Simulation summary

At the r²SCAN level, Ru2TiSc (P4/mmm) shows a mean interband ε2 from 800 to 2500 nm of 11.
At the r²SCAN level, Al2Ti4CO (P-3m1) shows a mean interband ε2 from 800 to 2500 nm of 36.
At the r²SCAN level, Ni4MgCa2As3 (P-4m2) shows a mean interband ε2 from 800 to 2500 nm of 25.
According to r²SCAN, ZrInAl2 (P4/mmm) has a mean interband ε2 from 800 to 2500 nm of 23.
At the r²SCAN level, Co9WNb2 (P4/mmm) shows a mean interband ε2 from 800 to 2500 nm of 32.
According to r²SCAN, ReAl6 (Cmcm) has a mean interband ε2 from 800 to 2500 nm of 25.
At the r²SCAN level, BaAl4 (I4/mmm) shows a mean interband ε2 from 800 to 2500 nm of 23.
At the r²SCAN level, InZn2Pt (P63/mmc) shows a mean interband ε2 from 800 to 2500 nm of 18.
At the r²SCAN level, MoNi (P21/m) shows a mean interband ε2 from 800 to 2500 nm of 50.
At the r²SCAN level, ZnAgScLa (F-43m) shows a mean interband ε2 from 800 to 2500 nm of 35.
At the r²SCAN level, NbSn (Cmcm) shows a mean interband ε2 from 800 to 2500 nm of 33.
According to r²SCAN, Ti2CrPt (P4/mmm) has a mean interband ε2 from 800 to 2500 nm of 34.
According to r²SCAN+rVV10, Bi2AuSr (Cmcm) has a mean interband ε2 from 800 to 2500 nm of 33.
At the r²SCAN level, BiCu4Sr (F-43m) shows a mean interband ε2 from 800 to 2500 nm of 29.
At the r²SCAN+rVV10 level, SnIn2NiTe (P4/mmm) shows a mean interband ε2 from 800 to 2500 nm of 27.
At the r²SCAN level, VW (P4/nmm) shows a mean interband ε2 from 800 to 2500 nm of 30.
According to r²SCAN, ZrAuInGa (Pmmm) has a mean interband ε2 from 800 to 2500 nm of 25.
At the r²SCAN level, GaY8As3Se4 (R-3m) shows a mean interband ε2 from 800 to 2500 nm of 9.4.
According to r²SCAN, AlZr2Si (Pmmn) has a mean interband ε2 from 800 to 2500 nm of 23.
According to r²SCAN, Ru4Rh2Pt3 (C2/m) has a mean interband ε2 from 800 to 2500 nm of 119.
At the r²SCAN level, V3RuIr2 (P4/mmm) shows a mean interband ε2 from 800 to 2500 nm of 38.
According to r²SCAN, Y2Ir5P2 (P4/mmm) has a mean interband ε2 from 800 to 2500 nm of 32.
According to r²SCAN+rVV10, Ta2CTeS (P3m1) has a mean interband ε2 from 800 to 2500 nm of 33.
At the r²SCAN level, La2Ru3RhGe4 (P-4m2) shows a mean interband ε2 from 800 to 2500 nm of 22.
At the r²SCAN level, Al3AuCo2 (P4/mmm) shows a mean interband ε2 from 800 to 2500 nm of 14.
According to r²SCAN, Ta3SiC (Cmcm) has a mean interband ε2 from 800 to 2500 nm of 39.
At the r²SCAN level, Au12Pd5Ba2 (R-3m) shows a mean interband ε2 from 800 to 2500 nm of 26.
According to r²SCAN, InIrZr (Pnma) has a mean interband ε2 from 800 to 2500 nm of 38.
According to r²SCAN, Au6Cu5As (Immm) has a mean interband ε2 from 800 to 2500 nm of 60.
At the r²SCAN level, Ga4Mg2La3 (C2/m) shows a mean interband ε2 from 800 to 2500 nm of 28.
At the r²SCAN level, CoYC2 (Cmcm) shows a mean interband ε2 from 800 to 2500 nm of 25.
According to r²SCAN, Ni2YLa2B2N3 (I4/mmm) has a mean interband ε2 from 800 to 2500 nm of 9.7.